monoclinic La3Zn4Ga2 (C2/m, No. 12) / DFT-r2SCAN / Vzz(Ga): 3.76 ×10²¹ V/m² / η of the EFG at Ga: 0.10 / Ga NQCC (absolute value): 15.5 MHz / highest-frequency Ga NQR line: 7.78 MHz
MgAg4Sb2 (R-3m) / DFT-r2SCAN / Vzz(Mg): 0.18 ×10²¹ V/m² / η of the EFG at Mg: 0.00 / Mg NQCC (absolute value): 0.881 MHz / highest-frequency Mg NQR line: 0.264 MHz / Vzz(Sb): 6.22 ×10²¹ V/m² / η of the EFG at Sb: 0.00
orthorhombic YScCo2Al (Imm2, No. 44) / DFT-r2SCAN / Vzz(Co): 1.42 ×10²¹ V/m² / η of the EFG at Co: 0.61 / Co NQCC (absolute value): 14.4 MHz / highest-frequency Co NQR line: 2.97 MHz / Vzz(Al): 3.06 ×10²¹ V/m² / η of the EFG at Al: 0.75
triclinic Ba2Sn3Bi4 (P-1, No. 2) / r2SCAN+rVV10 / Vzz(Ba): -2.11 ×10²¹ V/m² / η of the EFG at Ba: 0.17 / Ba NQCC (absolute value): 12.1 MHz / highest-frequency Ba NQR line: 6.06 MHz
CaCu2Si (Cmcm) / DFT-r2SCAN / Vzz(Ca): 2.58 ×10²¹ V/m² / η of the EFG at Ca: 0.47 / Ca NQCC (absolute value): 2.54 MHz / highest-frequency Ca NQR line: 0.532 MHz / Vzz(Cu): 3.02 ×10²¹ V/m² / η of the EFG at Cu: 0.51
Sr2Eu2SbAsO (I4mm) / r2SCAN+rVV10 / Vzz(O): 3.09 ×10²¹ V/m² / η of the EFG at O: 0.00 / O NQCC (absolute value): 1.91 MHz / highest-frequency O NQR line: 0.573 MHz
hexagonal BaGa3 (P63/mmc, No. 194) / DFT-r2SCAN / Vzz(Ba): -2.95 ×10²¹ V/m² / η of the EFG at Ba: 0.00 / Ba NQCC (absolute value): 16.8 MHz / highest-frequency Ba NQR line: 8.40 MHz / Vzz(Ga): -1.18 ×10²¹ V/m² / η of the EFG at Ga: 0.89
C10H4I2 (P21/c) / r2SCAN+rVV10 / Vzz(I): 132 ×10²¹ V/m² / η of the EFG at I: 0.02 / I NQCC (absolute value): 2191 MHz / highest-frequency I NQR line: 657 MHz
triclinic CuV6O15 (P-1, No. 2) / r2SCAN+U / Vzz(Cu): 2.52 ×10²¹ V/m² / η of the EFG at Cu: 0.48 / Cu NQCC (absolute value): 13.4 MHz / highest-frequency Cu NQR line: 6.97 MHz
La2Rh3PdGa4 (P-4m2) / DFT-r2SCAN / Vzz(La): 1.83 ×10²¹ V/m² / η of the EFG at La: 0.34 / La NQCC (absolute value): 9.12 MHz / highest-frequency La NQR line: 1.93 MHz / Vzz(Pd): 7.66 ×10²¹ V/m² / η of the EFG at Pd: 0.00
C2H20CuLi2N6O22P6 (P-1) / r2SCAN+U+rVV10 / Vzz(Li): 0.093 ×10²¹ V/m² / η of the EFG at Li: 0.82 / Li NQCC (absolute value): 0.090 MHz / highest-frequency Li NQR line: 0.050 MHz / Vzz(Cu): -22.6 ×10²¹ V/m² / η of the EFG at Cu: 0.91
CaTiGeO5 (C2/c) / DFT-r2SCAN / Vzz(Ca): 4.85 ×10²¹ V/m² / η of the EFG at Ca: 0.23 / Ca NQCC (absolute value): 4.79 MHz / highest-frequency Ca NQR line: 1.02 MHz / Vzz(Ti): -7.80 ×10²¹ V/m² / η of the EFG at Ti: 0.39
rhombohedral Y2SnN (R-3m, No. 166) / DFT-r2SCAN / Vzz(Y): 1.16 ×10²¹ V/m² / η of the EFG at Y: 0.00 / Vzz(Sn): -36.3 ×10²¹ V/m² / η of the EFG at Sn: 0.00 / Vzz(N): 0.10 ×10²¹ V/m² / η of the EFG at N: 0.00
cubic YInF6 (Fm-3m, No. 225) / DFT-r2SCAN / Vzz(Y): 0.00 ×10²¹ V/m² / Vzz(In): 0.00 ×10²¹ V/m² / Vzz(F): 8.89 ×10²¹ V/m² / η of the EFG at F: 0.00
orthorhombic SrCa3Ru2O8 (Iba2, No. 45) / DFT-r2SCAN / Vzz(Sr): -6.31 ×10²¹ V/m² / η of the EFG at Sr: 0.90 / Sr NQCC (absolute value): 46.5 MHz / highest-frequency Sr NQR line: 7.22 MHz
tetragonal SrMgRh2Ge2 (P4mm, No. 99) / DFT-r2SCAN / Vzz(Sr): -6.47 ×10²¹ V/m² / η of the EFG at Sr: 0.00 / Sr NQCC (absolute value): 47.7 MHz / highest-frequency Sr NQR line: 7.95 MHz / Vzz(Mg): -0.45 ×10²¹ V/m² / η of the EFG at Mg: 0.00
monoclinic GeH2At2 (C2/m, No. 12) / r2SCAN+rVV10 / Vzz(Ge): 0.124 ×10²¹ V/m² / η of the EFG at Ge: 0.02 / Ge NQCC (absolute value): 0.586 MHz / highest-frequency Ge NQR line: 0.098 MHz / Vzz(H): 3.23 ×10²¹ V/m² / η of the EFG at H: 0.00
tetragonal HfTi2Ga4 (I4/mmm, No. 139) / DFT-r2SCAN / Vzz(Hf): 21.7 ×10²¹ V/m² / η of the EFG at Hf: 0.00 / Hf NQCC (absolute value): 1771 MHz / highest-frequency Hf NQR line: 380 MHz / Vzz(Ti): -3.95 ×10²¹ V/m² / η of the EFG at Ti: 0.00
monoclinic Rh2TeSeBr2 (Cm, No. 8) / r2SCAN+rVV10 / Vzz(Te): -16.9 ×10²¹ V/m² / η of the EFG at Te: 0.61 / Vzz(Se): -9.39 ×10²¹ V/m² / η of the EFG at Se: 0.82
In4GaSn (C2/m) / DFT-r2SCAN / Vzz(Ga): -5.19 ×10²¹ V/m² / η of the EFG at Ga: 0.32 / Ga NQCC (absolute value): 21.5 MHz / highest-frequency Ga NQR line: 10.9 MHz / Vzz(Sn): 0.76 ×10²¹ V/m² / η of the EFG at Sn: 0.51
tetragonal Ca2MgPd3Al4 (P-4m2, No. 115) / DFT-r2SCAN / Vzz(Ca): 1.70 ×10²¹ V/m² / η of the EFG at Ca: 0.30 / Ca NQCC (absolute value): 1.67 MHz / highest-frequency Ca NQR line: 0.356 MHz / Vzz(Mg): -0.17 ×10²¹ V/m² / η of the EFG at Mg: 0.00
monoclinic NaInAs2O7 (C2/c, No. 15) / DFT-r2SCAN / Vzz(Na): 1.41 ×10²¹ V/m² / η of the EFG at Na: 0.32 / Na NQCC (absolute value): 3.56 MHz / highest-frequency Na NQR line: 1.81 MHz / Vzz(In): 2.86 ×10²¹ V/m² / η of the EFG at In: 0.56
La6PTe5 (C2/m) / r2SCAN+rVV10 / Vzz(P): 0.28 ×10²¹ V/m² / η of the EFG at P: 0.00
BaAg2GeAs (I4mm) / DFT-r2SCAN / Vzz(Ba): 2.08 ×10²¹ V/m² / η of the EFG at Ba: 0.00 / Ba NQCC (absolute value): 11.9 MHz / highest-frequency Ba NQR line: 5.95 MHz / Vzz(Ag): 1.80 ×10²¹ V/m² / η of the EFG at Ag: 0.10